| Formula | Space group | Case | Functional | Remark | Result |
|---|---|---|---|---|---|
| CuIO6Sr | P312 | - | SevenNet-0+D3(BJ) (machine-learned potential) | - | lowest optical phonon at the zone centre (negative if imaginary) 111.2 cm⁻¹ |
| NiCuAs | P4/nmm | - | r2SCAN | - | states at the Fermi level 0.62 per eV per atom |
| V7Al | Cmmm | - | r2SCAN | - | plasma frequency 3.05 eV; rms Fermi velocity 2.03 ×10⁵ m/s; resistivity times mean free path 12.6 ×10⁻¹⁶ Ω m²; lowest plasma frequency 2.57 eV; highest plasma frequency 3.68 eV; resistivity times mean free path along best axis 9.36 ×10⁻¹⁶ Ω m² |
| yttrium in copper at 450 K | - | - | r2SCAN | - | free energy of segregation to grain boundaries -1.475 eV; segregation energy at the deepest site -1.650 eV; volume added per dissolved atom 16.639 Å³ |
| Ga2SSi | I-42d | at 300 kelvin | r2SCAN | - | lattice thermal conductivity (a) 13 W/(m K); lattice thermal conductivity (b) 13 W/(m K); lattice thermal conductivity (c) 13 W/(m K) |
| In3Ga2PSb4 | Imm2 | - | LDA | doubtful: it includes the strain energy of another functional's geometry | energy of formation -0.08 eV/atom |
| AgPd3Zr2 | P4mm | - | r2SCAN | metallic, and in good metals electrons carry most of the heat | electronic thermal conductivity by Wiedemann Franz at 300 K 78 W/(m K); bulk over shear modulus 2.65; longitudinal sound speed 4.88 km/s; transverse sound speed 2.45 km/s; mean sound speed 2.75 km/s; Debye temperature 314 K; minimum lattice thermal conductivity 0.81 W/(m K) |
| Cs4PrDy2BiS8 | C2/m | - | HSE06 | 4f levels left out | theoretical band gap 2.89 eV |
| CoFePd6 | P4/mmm | pressure: 10 GPa | r2SCAN | - | net moment 0.95 μB/atom |
| lanthanum hafnate pyrochlore | - | - | rev-vdW-DF2 | - | volume 14.2 Å³/atom |
| Nb2TaW | P2/m | - | r2SCAN | - | quadrupole coupling size (Nb) 27.1 MHz; highest NQR line (Nb) 4.22 MHz; field gradient Vzz (W) -5.17 ×10²¹ V/m²; field gradient's asymmetry (W) 0.71 |
| BiCuTe2 | Pnma | - | r2SCAN+rVV10 | - | hole mass (along c) 0.77 m_e; hole mass (along b) 0.82 m_e; hole mass (along a) 1.3 m_e |
| Ir6NiRh | P4/mmm | - | r2SCAN | - | elastic constant (C11) 538 GPa; elastic constant (C12) 238 GPa; elastic constant (C13) 237 GPa; elastic constant (C33) 534 GPa; elastic constant (C44) 229 GPa; elastic constant (C66) 228 GPa |
| MgMoFe4 | F-43m | - | r2SCAN | - | reflectance (450 nm) 61 %; reflectance (550 nm) 61 %; reflectance (633 nm) 53 %; reflectance (650 nm) 53 % |
| C4NbTi5 | C2/m | - | r2SCAN | - | plasma frequency 2.45 eV; rms Fermi velocity 2.26 ×10⁵ m/s; resistivity times mean free path 21.9 ×10⁻¹⁶ Ω m²; lowest plasma frequency 1.93 eV; highest plasma frequency 2.92 eV; resistivity times mean free path along best axis 15.2 ×10⁻¹⁶ Ω m² |
| ordered BaSe0.5Te0.5 | R-3m | (11-20)-oriented surface, 9.5 Å thin film | HSE06 | - | theoretical smallest direct gap 2.671 eV |